First-principles data

- cubic double perovskite Sr2CrReO6(110) surface, a half-occupied layer of O termination above Sr2CrReO2: r2SCAN WF 3.86 eV
- Na3TaSe2S2 (Fmm2): r2SCAN+rVV10 tantalum electric field gradient (Vzz) -4.52 ×10²¹ V/m², η of the EFG at Ta 0.96, magnitude of the Ta quadrupole coupling constant 346 MHz, maximum tantalum nuclear quadrupole resonance (NQR) frequency 66.8 MHz, selenium electric field gradient (Vzz) -3.47 ×10²¹ V/m², η of the EFG at Se 0.42
- Cs2H4AsP (Imm2): AFQMC cohesive energy per atom 2.525 eV atom⁻¹
- Hf2Te3 (C2/m): r2SCAN+rVV10 interband ε2 at 3 eV 8.5, interband ε2 at 5 eV 8.7